1. ordered Ga0.2Al0.8P0.4Sb0.5As0.1 (space group C2): DFT (PBEsol) unit cell volume (40 atoms) 990.5 Å³, volume per atom 24.76 Å³
2. corundum-type In2O3 (space group R-3c): hybrid DFT (HSE06) cell volume (hexagonal axes, 30 atoms) 382.1 Å³
3. AuBiIn (space group F-43m): RPBE unit cell volume (Z = 4) 339.7 Å³
4. fluorite-type CoSi2 (space group Fm-3m): GFN1-xTB (tight binding) conventional cell volume 164.2 Å³, number of formula units Z 4
5. HAlO2 (space group Pa-3): DFT (r2SCAN) unit cell volume (Z = 4) 107.5 Å³, volume per atom 6.721 Å³
6. Pd2AgSn (space group P4/mmm): hybrid DFT (HSE06) unit cell volume (Z = 2) 135.5 Å³
7. CsCl-type RhAl: DFT (PBE) conventional cell volume 27.24 Å³, number of atoms in the cell 2, volume per atom 13.62 Å³
8. BaSrH3Br (space group C2/m): WC volume of the unit cell (24 atoms) 456.4 Å³
9. HfNi2Al5 (space group I4/mmm): DFT (r2SCAN) cell volume V 228.5 Å³, number of formula units Z 2
10. Nb5Te2 (space group I4/mmm): r2SCAN+D3(BJ) volume of the conventional unit cell (Z = 2) 291.7 Å³
11. BaSr2Te3 (space group C2/c): MACE-MPA-0 (machine-learned potential) unit cell volume 960.3 Å³, number of formula units Z 4, volume per atom 40.01 Å³
12. Nb2CrPd9 (space group P4/mmm): DFT (r2SCAN) unit-cell volume 182.3 Å³, number of atoms in the cell 12
13. RuCoAg2Al6 (space group P3m1): DFT (r2SCAN) unit cell volume (10 atoms) 158.3 Å³, volume per atom 15.83 Å³
14. hcp Sc (space group P63/mmc): PET-OMAD-S (machine-learned potential) volume of the conventional unit cell 47.26 Å³, number of atoms in the cell 2
15. Mn2CoN (space group P-6m2): DFT (r2SCAN) (remark: doubtful: the run may have ended in a false, metastable or unconverged electronic or spin state) volume of the conventional unit cell (Z = 1) 37.51 Å³
16. Na2SrS2 (space group P-3m1): DFT (r2SCAN) unit cell volume (Z = 1) 123.2 Å³